Ti3C in Pnma, orthorhombic was studied in HSE06, where its unit-cell volume equals 211.4 Å³ and its number of atoms in the cell equals 16. Na2SnBr4 in Cmmm, orthorhombic was studied in PET-OMat-S (machine-learned potential), where its unit cell volume (14 atoms) equals 458.2 Å³. Within SOGGA11, LuAlCO in R-3m is found to have a volume of the unit cell (hexagonal axes, 24 atoms) of 314.1 Å³ and a volume per atom of 13.09 Å³. Within WC, CaCuTe2 in P4/mmm, tetragonal is found to have a unit cell volume (Z = 1) of 104.3 Å³. Within r²SCAN, Bi2FeAlO6 in R3, rhombohedral (remark: not the ground state) is found to have a unit cell volume (hexagonal axes, 30 atoms) of 355.1 Å³. Within LDA, YNi4Si in Cmmm, orthorhombic is found to have a unit cell volume of 153.2 Å³ and a number of atoms in the cell of 12. Cs4RbCa3Br12 in Im-3m was studied in r2SCAN+rVV10, where its conventional cell volume equals 1570 Å³, its number of formula units Z equals 2 and its volume per atom equals 39.24 Å³. Na2LaBiS4 in P2/m, monoclinic was studied in LDA, where its conventional cell volume (Z = 1) equals 185.8 Å³ and its volume per atom equals 23.23 Å³. Within r2SCAN+U, Ca2CrO3 in Immm, orthorhombic is found to have a volume of the unit cell of 153.4 Å³ and a number of atoms in the cell of 12. CrB-type YSi in Cmcm was studied in HISS, where its cell volume V equals 171.6 Å³ and its number of formula units Z equals 4. Within r2SCAN+D3(BJ)-ATM, CsReCl6 in R-3 is found to have a unit-cell volume (hexagonal axes, Z = 3) of 666.1 Å³. Within r2SCAN+U, Co2InAlO6 in P6_3/mcm, hexagonal is found to have a conventional cell volume of 209.8 Å³ and a number of formula units Z of 2. ZnPb5Se6 in C2/m, monoclinic was studied in PBEsol, where its conventional cell volume equals 640.9 Å³, its number of atoms in the cell equals 24 and its volume per atom equals 26.70 Å³. Within r²SCAN, CsSc4S6 in P2/m, monoclinic is found to have a cell volume V of 273.6 Å³ and a number of atoms in the cell of 11. Within r2SCAN+SOC, TiVW6 in P4/mmm is found to have a unit cell volume (8 atoms) of 123.9 Å³ and a volume per atom of 15.48 Å³. Cd2AlBiO6 in R3, rhombohedral was studied in PBEsol, where its unit cell volume (hexagonal axes, 30 atoms) equals 352.4 Å³. Within r2SCAN+rVV10, CdTe2 in P-42_1m, tetragonal is found to have a cell volume (6 atoms) of 199.2 Å³. ScIrTiSi2 in C2/m, monoclinic was studied in PET-OMat-S (machine-learned potential), where its unit cell volume (20 atoms) equals 321.9 Å³. BaRhIn2 in Cmcm was studied in r2SCAN+rVV10, where its volume of the conventional unit cell (Z = 4) equals 408.5 Å³. Within r2SCAN+D3(BJ)-ATM+SOC, Ag2CdGeTe4 in I-42m, tetragonal is found to have a unit cell volume (16 atoms) of 509.2 Å³ and a volume per atom of 31.83 Å³. Ca2WAl in P2/m, monoclinic was studied in r²SCAN, where its unit cell volume (80 atoms) equals 2404 Å³ and its volume per atom equals 30.05 Å³. B2 RuAl in Pm-3m, cubic was studied in r2SCAN+rVV10, where its volume of the conventional unit cell (Z = 1) equals 26.45 Å³. B2 W0.5Mo0.5 was studied in PBEsol, where its unit cell volume (2 atoms) equals 31.07 Å³. Within LDA, Ga3PSb2 in Imm2 is found to have a volume of the unit cell of 297.7 Å³, a number of formula units Z of 2 and a volume per atom of 24.81 Å³. MnSnH3 in Cmcm was studied in LDA (remark: doubtful: it relaxed to a cell whose proportions differ from the given one's by over 8%), where its unit-cell volume (20 atoms) equals 178.6 Å³. Within r²SCAN, BaNi3Ge2 in C2/m, monoclinic is found to have a conventional cell volume of 436.3 Å³ and a number of formula units Z of 4. RbTlIn2Se2 in P-1, triclinic was studied in SOGGA, where its volume of the unit cell (Z = 2) equals 355.7 Å³. Bi12FeO20 in I222, orthorhombic was studied in r2SCAN+U, where its cell volume (Z = 2) equals 1062 Å³. Within HSE06, Ca2CuAuGa in Cm, monoclinic is found to have a unit cell volume of 223.2 Å³ and a number of atoms in the cell of 10. CaCdHf2O6 in P21/m was studied in r²SCAN, where its unit-cell volume (Z = 2) equals 251.4 Å³ and its volume per atom equals 12.57 Å³. BaCdTe2 in I-4m2, tetragonal was studied in PBEsol, where its unit cell volume equals 276.7 Å³ and its number of formula units Z equals 2. NaSbSe2 in R3m, rhombohedral was studied in rSCAN, where its cell volume (hexagonal axes) equals 315.0 Å³ and its number of atoms in the cell equals 12.